evGW@r2SCAN predicts that C14H16Cl2N2O6 (P-1) (at 1 GPa) has a calculated bandgap energy of 4.62 eV.
DFT-HSE06 gives Mg$_4$Ge$_3$Se$_5$Te$_2$ (R3m) (-1% biaxial strain in the (0001) plane) a calculated bandgap energy of 0.94 eV.
PBEsol+DMFT gives Cr$_5$Ge$_3$C (P6$_3$/mcm) (-1.2% uniaxial strain along [0001]) a calculated bandgap energy of 0.00 eV.
LDA (VWN) gives h-BN (-3.6% uniaxial strain along [1-100], other dimensions held) a calculated bandgap energy of 3.52 eV. In the lab, unstrained BN (hexagonal, P63/mmc) shows a band gap of 5.8 eV (direct).